DFT results

r2SCAN+rVV10 gives Sr₂CuO₄ [#139] a computed band gap of 0.00 eV.

HSE06 predicts that Y(SeO₃)F [#11] has a computed band gap of 5.61 eV.

GW (G0W0@PBE) predicts that cubic BAs [F-43m] (at 2.5 GPa) has a computed band gap of 1.76 eV. As measured, BAs (F-43m) at ambient pressure has a band gap of 1.8 eV (approximate value).

PBE0@PBE gives In₃AlO₆ [#146] a computed band gap of 3.78 eV.